First-principles data

Q: What does r²SCAN+U+rVV10 give for trigonal Cs2LiMnBr6 (P-3m1)?
A: The electrons per atom (filled shells, Cs 5p) is 6.0, the band centre from the Fermi level (filled shells, Cs 5p) is -7.04 eV, the electrons per atom (filled shells, Mn 3d) is 5.2, the band centre from the Fermi level (filled shells, Mn 3d) is -3.93 eV, the electrons per atom (filled shells, Br 4p) is 5.6 and the band centre from the Fermi level (filled shells, Br 4p) is -1.86 eV.

Task: estimate the r²SCAN result for cubic Ru4InSb12 (Im-3).
Answer: permittivity at 633 nm (ε1) 19 and permittivity at 633 nm (ε2) 17

Task: estimate the r²SCAN+rVV10 result for monoclinic Ag2SiF7 (C2/c).
Answer: elastic constant (C46) -3.8 GPa

Task: estimate the GGA-PBEsol result for tetragonal TiCo3Al2 (P4/mmm).
Answer: net magnetic moment 0.07 μB per atom

Q: What does r²SCAN give for an orthorhombic YCo4B2C(1 5 1) slab (Cmmm)?
A: The surface energy is 2.08 J/m².

Q: What does r²SCAN give for rhombohedral RbAuF6 (R-3)?
A: The electronic permittivity is 2.45, the ionic permittivity is 2.07, the refractive index is 1.57, the birefringence is 0.030, the reflectance below the gap is 0.049 and the electronic polarisability is 9.87 Å³ per formula unit.

Q: What does r²SCAN give for LaMg5Ga3 (Cmcm)?
A: The reflectance (450 nm) is 63 %, the reflectance (550 nm) is 61 %, the reflectance (633 nm) is 62 % and the reflectance (650 nm) is 62 %.

Q: What does r²SCAN give for tetragonal Sr2Ce2Ge2O (I4/mmm)?
A: The magnetisation is 0.12 T and the spin polarisation at Fermi level is 80 %.